DFT results

Within r2SCAN, MnCo3Si4 (space group R3) is found to have a daylight transmittance at a film thickness of 10 nm of 25.3 %, a localized surface plasmon resonance quality factor −ε$_1$/ε$_2$ at 555 nm of 0.00, a reflectance at 555 nm of 45 % and a difference in reflectivity between polarization directions at a wavelength of 555 nm of 2 points.